First-principles data

According to r2SCAN, Sn$_{2}$In$_{15}$Ba$_{2}$ (R$\bar{3}$m, no. 166) has a bare conduction-electron plasma energy E$_{p}$ of 4.10 eV, a lowest plasmon energy ħω_pl of 10.78 eV, a quasi-static Q$_{LSPR}$ (−ε$_{1}$/ε$_{2}$) at 633 nm of 1.1, a solar energy absorption of an opaque layer of 19 %, a light transmittance τ$_{v}$ of a 10 nm layer of 14 % and a hyperbolic window width of 0.00 eV. At the SOGGA level, Cd5ZnSe4Te2 (P3m1) shows a formation energy per atom of -0.43 eV/atom. According to mBEEF, Al$_{2}$CO (I$\bar{4}$2d, no. 122) (+1% [100] uniaxial strain) has a calculated bandgap energy of 2.46 eV. According to r2SCAN+rVV10, Fm-3m PbS(110) on P4mm PbTiO3(100), fit 2 has a work of separation of 0.871 J/m^2, a shortest distance across the interface of 2.52 Å and an interface dipole Δ of -0.0451 eV. At the r2SCAN level, a TiP-type ZrP(10$\bar{1}$0) slab (terminated by P (out of Zr$_{2}$P) over 2 Zr (out of Zr$_{2}$P) and 2 P) shows a displacement of surface phosphorus atoms away from the middle of the slab of -0.20 Å. At the r2SCAN+SOC level, PdRuAs (F$\bar{4}$3m, no. 216) shows a DOS near E$_{F}$ (about ±0.2 eV) of 0.448 states/eV per atom and an average Fermi velocity of 6.397 10⁵ m/s. At the r2SCAN+rVV10 level, TaBaKS$_{4}$ (P2$_{1}$/m, no. 11) shows a K 3p electron count per atom (filled states) of 6.0, an occupied K 3p band centre relative to the VBM of -12.67 eV, a Ba 5p electron count per atom (filled states) of 6.0, an occupied Ba 5p band centre relative to the VBM of -11.77 eV, a Ta 5d electron count per atom (filled states) of 3.7 and a S 3p electron count per atom (filled states) of 4.8. According to r2SCAN+rVV10, Np$_{3}$Tl$_{3}$GeS$_{8}$ (R$\bar{3}$m, no. 166) has a hole effective mass in the ab plane of 4.0 m_e and a hole effective mass along c of 24 m_e. At the r2SCAN+U level, Ba2MgFe2B2P4O18 (P1) shows an E$_{hull}$ of 85 meV atom⁻¹ and a calculated density of 3.62 g/cm³. At the r2SCAN level, Sr2ZrTiO6 (C2/m) shows a formation energy per atom of -3.51 eV/atom. At the r2SCAN level, CuSn2 (Fm-3m) (on the lattice of PdSn2) shows a dimensionless electron–phonon coupling λ$_{el}$-ph of 0.522 and an electron mean free path at 300 K of 10.61 nm. According to r2SCAN, IrCu7 (P4/mmm) (+5.4% shear strain between [100] and [001]) has a DOS near E$_{F}$ (about ±0.2 eV) of 0.413 states/eV per atom, an energy difference ΔE with respect to the unstrained lattice of 10.72 meV atom⁻¹ and a tangential stress of 5.319 GPa.